First-principles data

We ran hybrid DFT (HSE06) on a defect pair of a La-for-Zr substitution and an Y-for-Zr substitution in zircon-type ZrSiO$_{4}$ and found that its binding energy (positive if they attract) (La_Zr(0) + Y_Zr(0) → La_Zr–Y_Zr(0)) is 0.21 eV, its binding energy (positive if they attract) (La_Zr(0) + Y_Zr(-1) → La_Zr–Y_Zr(-1)) is 0.03 eV and its binding energy (positive if they attract) (La_Zr(-1) + Y_Zr(-1) → La_Zr–Y_Zr(-2)) is -0.29 eV.